First-principles data

Within HSE06 hybrid DFT, the vacancy–oxygen complex (V_{Si}–O_{C}) in zincblende silicon carbide is found to have an ε(+1/0) − Ev of 1.15 eV, an Ec − ε(+1/0) of 1.07 eV, an ε(0/-1) − Ev of 2.17 eV and an Ec − ε(0/-1) of 0.05 eV.